DFT results

1. tetragonal Ra2CuAmO6 [No. 139]: r²SCAN+U zz component of the Ra electric-field-gradient tensor in its principal axis system -5.29 ×10²¹ V/m², quadrupole asymmetry parameter for radium 0.14, zz component of the Cu electric-field-gradient tensor in its principal axis system -14.0 ×10²¹ V/m², quadrupole asymmetry parameter for copper 0.03, magnitude of the Cu quadrupole coupling constant 74.5 MHz, highest Cu NQR frequency 37.2 MHz
2. tetragonal MgRh4Zn2Ga [No. 123]: r2SCAN zz component of the Mg electric-field-gradient tensor in its principal axis system 0.03 ×10²¹ V/m², zz component of the Rh electric-field-gradient tensor in its principal axis system 0.73 ×10²¹ V/m², quadrupole asymmetry parameter for rhodium 0.89, zz component of the Ga electric-field-gradient tensor in its principal axis system 0.37 ×10²¹ V/m², quadrupole asymmetry parameter for gallium 0.00, magnitude of the Ga quadrupole coupling constant 1.54 MHz
3. monoclinic Cs2PbCu2Cl6 [No. 12]: r²SCAN+rVV10 zz component of the Cu electric-field-gradient tensor in its principal axis system 11.5 ×10²¹ V/m², quadrupole asymmetry parameter for copper 0.01, magnitude of the Cu quadrupole coupling constant 61.2 MHz, highest Cu NQR frequency 30.6 MHz
4. hexagonal MgAs2O6 [No. 193]: r2SCAN zz component of the Mg electric-field-gradient tensor in its principal axis system -0.92 ×10²¹ V/m², quadrupole asymmetry parameter for magnesium 0.00, magnitude of the Mg quadrupole coupling constant 4.42 MHz, highest Mg NQR frequency 1.33 MHz, zz component of the As electric-field-gradient tensor in its principal axis system 1.84 ×10²¹ V/m², quadrupole asymmetry parameter for arsenic 0.00